Simulation summary

At the r2SCAN meta-GGA level, Zr4Ru5In in P4/mmm shows an In 5p PDOS per atom integrated over occupied states of 2.1 and an occupied In 5p band center relative to the Fermi level of -3.44 eV.
At the r2SCAN meta-GGA level, Ir2In2Ga in Immm, #71 shows an Ir 5d PDOS per atom integrated over occupied states of 8.1, an occupied Ir 5d band center relative to the Fermi level of -2.90 eV, an In 5s PDOS per atom integrated over occupied states of 1.0, an occupied In 5s band center relative to the Fermi level of -6.15 eV, an In 5p PDOS per atom integrated over occupied states of 2.0 and an occupied In 5p band center relative to the Fermi level of -4.00 eV.
According to r2SCAN+U, BaDyCo4O7 in Cmc21 has an O 2p PDOS per atom integrated over occupied states of 5.2 and an occupied O 2p band centre relative to the VBM of -3.23 eV.
At the r2SCAN meta-GGA level, LaMnGe3 in P63/mmc shows a La 5d PDOS per atom integrated over occupied states of 2.2, an occupied La 5d band center relative to the Fermi level of -3.49 eV, a La 4f PDOS per atom integrated over occupied states of 0.2, an occupied La 4f band center relative to the Fermi level of -1.59 eV, a Mn 3d PDOS per atom integrated over occupied states of 5.7 and an occupied Mn 3d band center relative to the Fermi level of -2.91 eV.
According to r2SCAN+U, FeSbO2F2 in C2/c has a Fe 3d PDOS per atom integrated over occupied states of 5.6, an occupied Fe 3d band centre relative to the VBM of -6.88 eV, a Sb 5s PDOS per atom integrated over occupied states of 1.6, an occupied Sb 5s band centre relative to the VBM of -6.03 eV, a Sb 5p PDOS per atom integrated over occupied states of 1.5 and an occupied Sb 5p band centre relative to the VBM of -3.60 eV.
At the r2SCAN+U level, Al2CrO5 in Cmcm, #63 shows an Al 3p PDOS per atom integrated over occupied states of 0.6, an occupied Al 3p band centre relative to the VBM of -4.45 eV, a Cr 3d PDOS per atom integrated over occupied states of 3.9, an occupied Cr 3d band centre relative to the VBM of -3.24 eV, an O 2p PDOS per atom integrated over occupied states of 5.1 and an occupied O 2p band centre relative to the VBM of -3.38 eV.
According to r2SCAN meta-GGA, K2MgNpO6 in Fm-3m, #225 has an O 2p PDOS per atom integrated over occupied states of 4.7 and an occupied O 2p band center relative to the Fermi level of -2.11 eV.
According to r2SCAN meta-GGA, Sc2TaIr9 in P4/mmm, #123 has a Sc 3d PDOS per atom integrated over occupied states of 2.0, an occupied Sc 3d band center relative to the Fermi level of -2.69 eV, a Ta 5d PDOS per atom integrated over occupied states of 3.9, an occupied Ta 5d band center relative to the Fermi level of -3.66 eV, an Ir 5d PDOS per atom integrated over occupied states of 7.9 and an occupied Ir 5d band center relative to the Fermi level of -3.07 eV.